First-principles data

Within r2SCAN+rVV10, triclinic CaPO3F·2H2O (P-1) is found to have a rms displacement along one axis at 0 K (Ca) of 0.050 Å, a rms displacement along one axis at 0 K (H) of 0.141 Å, a rms displacement along one axis at 0 K (P) of 0.045 Å, a rms displacement along one axis at 0 K (O) of 0.068 Å and a rms displacement along one axis at 0 K (F) of 0.071 Å.

Within r²SCAN, the (111) facet of orthorhombic Cd4In8Pt5 (Amm2) is found to have a surface energy of 0.81 J/m2.